crystal & symmetry & functional & remark & volume of the unit cell (4 atoms) [Å³] \\
\hline
TiCu3 & Pm-3m & HSE06 & doubtful & 54.35 \\